Computed values

- LaPd2BiSb (P4/nmm): r²SCAN incompressibility 91 GPa
- CeCu3Ir4O12 (Im-3): r2SCAN+U (remark: the magnetic order is undecided) site magnetic moment (max.) 0.77 Bohr magnetons, spontaneous magnetization 0.00 T, spin polarization ratio at the Fermi energy (absolute value) 0.0 %, E(lowest non-FM order) − E(FM) -2 meV per magnetic atom
- B1 KBr: GGA-PBEsol calculated direct band gap 4.328 eV; vs expt.: band gap 7.6 eV
- Ti2TaCu2 (I4/mmm): r2SCAN+rVV10 magnetic moment 0.00 μB/atom
- Sc2InC (P63/mmc): GGA-PBEsol density 4.98 g/cm^3, density of states at the Fermi level 0.47 per eV per atom
- Mn4O5 (I4/m): r²SCAN site magnetic moment (max.) 3.56 Bohr magnetons, spontaneous magnetization 0.00 T, spin polarization ratio at the Fermi energy (absolute value) 0.0 %, E(lowest non-FM order) − E(FM) -32 meV per magnetic atom
- Li11Ni5O16 (Cm): r2SCAN+U density 4.07 g/cm^3, ΔE vs. competing phases 73 meV atom⁻¹
- SrAs (P-6m2): GGA-PBEsol magnetic moment 0.00 μB/atom
- AgGaV2O6 (P4/mmm): GGA-PBE density of states N(E) averaged over approximately E_F ± 0.2 eV 0.304 states/eV per atom
- Sr3PtPb (Pnma): r²SCAN V/N 36.8 Å³/atom
- ZnS (P63mc), initial space group P63mc, form 1: HSE06@PBE calculated direct band gap 3.411 eV; vs expt.: ZnS (zinc blende, F-43m): band gap 3.68 eV (direct, bulk)
- Zr2Nb3Ga3Sn (P63/mcm): GGA-PBE density 7.79 g/cm^3, ΔE vs. competing phases 237 meV atom⁻¹, cohesive energy per atom 5.18 eV per atom, density of states at the Fermi level 0.74 per eV per atom
- BaPdAl(001) slab (P4/nmm): r2SCAN+rVV10 surface energy σ 0.26 J m⁻²
- ZrTaC2 (P4/mmm): r²SCAN V/N 12.0 Å³/atom
- C11b Hf2Cu: r²SCAN ρ_el-ph (T = 300 K, lowest-resistivity direction) 27.77 μΩ cm, maximum-to-minimum directional resistivity ratio 1.40, phonon contribution to the resistivity at 77 K (Ziman formula, r2SCAN meta-GGA) 5.98 μΩ cm, temperature coefficient of resistivity (TCR) due to electron-phonon scattering at room temperature, calculated with r2SCAN 0.35 % per K, τ_Drude (300 K, r2SCAN) 12.7 fs, unscreened plasma frequency ω_p from the r²SCAN functional 3.54 eV
- IrAl3 (P63/mmc): GGA-PBE magnetic moment 0.00 μB/atom